Within DFT-PBE, rhombohedral LuMnNi₄In₂ in R3̄m, #166 is found to have a unit cell volume (hexagonal axes, 24 atoms) of 366.6 Å³ and a volume per atom of 15.28 Å³. Within MACE-MPA-0 (machine-learned potential), tetragonal Ru₂Cu₃ in I4/mmm, #139 is found to have a conventional cell volume (10 atoms) of 127.5 Å³. Rb8Au5Br in I-4 was studied in DFT-r2SCAN, where its cell volume V (Z = 2) equals 1109 Å³ and its volume per atom equals 39.62 Å³. ScMoI2Br4 in Pmma was studied in r²SCAN+U+rVV10, where its volume of the conventional unit cell equals 534.6 Å³ and its number of formula units Z equals 2. Li3Lu3As4 in R-3m was studied in DFT-r2SCAN, where its conventional cell volume (hexagonal axes) equals 575.1 Å³, its number of formula units Z equals 3 and its volume per atom equals 19.17 Å³. Within MACE-MPA-0 (machine-learned potential), tetragonal ErIrGe₃ in I4mm, #107 is found to have a conventional cell volume (Z = 2) of 192.5 Å³ and a volume per atom of 19.25 Å³. Within SevenNet-l3i5 (machine-learned potential), HfMo3Ga2C2 in P3m1 is found to have a volume of the conventional unit cell (8 atoms) of 114.0 Å³. Within DFT-PBEsol, Mg4Pd3Au in R-3m is found to have a unit cell volume (hexagonal axes) of 382.9 Å³ and a number of atoms in the cell of 24. Within optPBE-vdW, TiAu6Ag in C2/m is found to have a cell volume (16 atoms) of 285.8 Å³ and a volume per atom of 17.87 Å³. orthorhombic Zr₃CBi in Cmcm, #63 was studied in DFT-r2SCAN, where its unit cell volume (Z = 4) equals 390.2 Å³ and its volume per atom equals 19.51 Å³. Within DFT-r2SCAN, Pd15TiSe32 in P1 is found to have a unit-cell volume (48 atoms) of 1007 Å³. monoclinic Ba₂Mg₂Au₂Si₃Ge in C2, #5 was studied in DFT-r2SCAN, where its volume of the conventional unit cell equals 445.4 Å³, its number of formula units Z equals 2 and its volume per atom equals 22.27 Å³. cubic TlCeF₆ in Fm3̄m, #225 was studied in DFT-r2SCAN, where its conventional cell volume (32 atoms) equals 733.1 Å³ and its volume per atom equals 22.91 Å³. Within DFT-r2SCAN, tetragonal Fe₂PtPd in P4/mmm, #123 is found to have a volume of the unit cell (Z = 1) of 55.18 Å³. hexagonal Ca₃TiO₅ in P6₃/mmc, #194 was studied in DFT-r2SCAN, where its unit cell volume equals 236.9 Å³ and its number of atoms in the cell equals 18. Within PET-MAD-S 1.6 (machine-learned potential), trigonal Rh₂Al₂Si in P3̄m1, #164 is found to have a cell volume of 73.64 Å³ and a number of formula units Z of 1.